Co₃Zn₂O₈ (space group P6₃mc)
functional: r²SCAN+U
conventional cell volume: 254.3 Å³
number of formula units Z: 2

YSiBO₅ (space group C2/c)
functional: r2SCAN
unit cell volume (32 atoms): 288.3 Å³

Pb₃MgS₂Se₂ (space group R3m)
functional: HSEsol
cell volume (hexagonal axes, Z = 3): 597.6 Å³

Si₇GeSn₆ (space group Imm2)
functional: GAM
cell volume (Z = 2): 755.9 Å³
volume per atom: 27.00 Å³

Au₂Ir₃La₆ (space group C2/m)
functional: r2SCAN
cell volume: 670.6 Å³
number of atoms in the cell: 22

SnGaCo₂Fe₈ (space group I4/mmm)
functional: PBEsol
unit cell volume: 281.4 Å³
number of formula units Z: 2

AuPd₂Ti₂ (space group Cmcm)
functional: r2SCAN
volume of the conventional unit cell (Z = 4): 317.8 Å³

Hf₂N₂Se (space group P6₃/mmc)
functional: HSE06
volume of the unit cell: 149.1 Å³
number of formula units Z: 2